Computed values

- monoclinic ordered Sn0.25Ge0.75S (space group Pm): HSE06+SOC Seebeck coefficient along the maximum-conductivity direction at zero doping and T = 900 K -382 μV/K, thermoelectric power of the undoped crystal along its second-best conducting axis at 900 K -556 μV/K, thermopower S at 900 K (undoped, direction of third-highest electrical conductivity) 213 μV/K